Simulation summary

Compound & Symmetry & Functional & Result \\
\hline
intermetallic Y₂Rh₂In & C2/c, no. 15 & r²SCAN & 4d orbital population per Y atom (occupied states) 1.9; EF-referenced center of mass of the occupied Y 4d partial DOS -2.32 eV; 4d orbital population per Rh atom (occupied states) 8.4; EF-referenced center of mass of the occupied Rh 4d partial DOS -2.40 eV; 5s orbital population per In atom (occupied states) 1.2; EF-referenced center of mass of the occupied In 5s partial DOS -6.25 eV \\
intermetallic Co₂MoGa & Fm-3m, no. 225 & r²SCAN & 3d orbital population per Co atom (occupied states) 7.8; EF-referenced center of mass of the occupied Co 3d partial DOS -2.61 eV; 4d orbital population per Mo atom (occupied states) 5.4; EF-referenced center of mass of the occupied Mo 4d partial DOS -3.28 eV; 4s orbital population per Ga atom (occupied states) 1.1; EF-referenced center of mass of the occupied Ga 4s partial DOS -8.27 eV \\
intermetallic Y₂Au₃ZnAl₄ & P-4m2, no. 115 & r²SCAN & 4d orbital population per Y atom (occupied states) 2.1; EF-referenced center of mass of the occupied Y 4d partial DOS -2.21 eV; 5d orbital population per Au atom (occupied states) 9.5; EF-referenced center of mass of the occupied Au 5d partial DOS -5.71 eV; 3d orbital population per Zn atom (occupied states) 9.9; EF-referenced center of mass of the occupied Zn 3d partial DOS -7.65 eV \\
iron hafnium fluoride FeHfF₆ & Immm, no. 71 & r2SCAN+U & 3d orbital population per Fe atom (occupied states) 6.1; iron 3d band centre (filled states only, valence band top at zero) -3.33 eV; 5d orbital population per Hf atom (occupied states) 1.4; hafnium 5d band centre (filled states only, valence band top at zero) -6.37 eV; 2p orbital population per F atom (occupied states) 5.6; fluorine 2p band centre (filled states only, valence band top at zero) -5.47 eV \\